Calculated properties

Crystal & Symmetry & Case & Functional & Result \\
\hline
Ba$_2$LaTaO$_6$ & C2/m & $\mathrm{Pb_{Ta}}$, 1 in 4 & GGA-PBEsol & substitution energy 9.21 eV \\
Mg$_2$SnSiP$_4$ & I$\bar{4}$ & - & r2SCAN meta-GGA & shear modulus 33.4 GPa; Young's modulus 86.6 GPa; Poisson ratio 0.29; density 2.90 g/cm³; hydrostatic bulk modulus 70.1 GPa; universal anisotropy index 0.85 \\
Ca$_3$Co(CN)$_3$ & P6$_3$/m & - & r2SCAN meta-GGA & electrons per atom (filled shells, Co 3d) 7.9; band centre from the valence band top (filled shells, Co 3d) -1.99 eV; electrons per atom (filled shells, C 2p) 2.9; band centre from the valence band top (filled shells, C 2p) -5.53 eV; electrons per atom (filled shells, N 2p) 4.1; band centre from the valence band top (filled shells, N 2p) -5.11 eV \\
ZnBeTe$_2$ & I$\bar{4}$2d & pair: Be Zn & PET-MAD, in a cluster expansion on structures that the potential relaxed and DFT didn't & disordering temperature by a learned potential's cluster expansion 310 K; temperature of full disorder by a learned potential's cluster expansion 320 K; share of antisites at 1000 K by a learned potential's cluster expansion 50 %; ordering energy by a learned potential's cluster expansion 11 meV per atom \\